[r2SCAN+rVV10] ordered Ba3SI1.5Br0.5 [C2/m]: E_hull = 25 meV/atom, cohesive energy per atom = 4.05 eV/atom, electronic DOS g(EF) = 0.48 per eV per atom, bare Sommerfeld coefficient = 6.72 mJ/(mol K²), crystallographic density Dx = 5.04 g cm⁻³, spin-orbit-corrected formation energy per atom = -1.927 eV/atom
[r2SCAN meta-GGA] intermetallic NiRhIr2 [C2/m]: E_hull = 27 meV/atom, cohesive energy per atom = 6.08 eV/atom, electronic DOS g(EF) = 1.00 per eV per atom, bare Sommerfeld coefficient = 9.44 mJ/(mol K²), crystallographic density Dx = 16.98 g cm⁻³, spin-orbit-corrected formation energy per atom = -0.009 eV/atom
[r2SCAN meta-GGA] intermetallic IrPt5 [C2/m]: E_hull = 40 meV/atom, cohesive energy per atom = 5.88 eV/atom, electronic DOS g(EF) = 1.53 per eV per atom, bare Sommerfeld coefficient = 21.66 mJ/(mol K²), crystallographic density Dx = 21.39 g cm⁻³, spin-orbit-corrected formation energy per atom = 0.040 eV/atom
[r2SCAN meta-GGA] gamma-titanium monohydride (TiH) [P42/mmc]: vib. entropy (50 K) = 1.4 J/(mol K), vib. entropy (100 K) = 7.4 J/(mol K), vib. entropy (200 K) = 19.4 J/(mol K), vib. entropy (298 K) = 28.6 J/(mol K), vib. entropy (600 K) = 49.2 J/(mol K), vib. entropy (1000 K) = 69.6 J/(mol K)